GeO2 [Pa-3] / DFT (r2SCAN) / conventional cell volume (Z = 4) 103.4 Å³
Pt6InSi [P4/mmm] / DFT-PBEsol / conventional cell volume 121.2 Å³ / number of atoms in the cell 8